DFT results

* ZnTi(SO4)3 (R3c, rhombohedral): DFT (r2SCAN) (remark: signs depend on the cell's orientation) second-harmonic generation coefficient d31 3.90 pm/V, second-harmonic generation coefficient d22 3.03 pm/V, second-harmonic generation coefficient d33 -2.99 pm/V
* Cu(001)/β-NaFeO2-type LiGaO2(010): r²SCAN+rVV10 with HSE06 band edges E_c − E_F at the interface 1.68 eV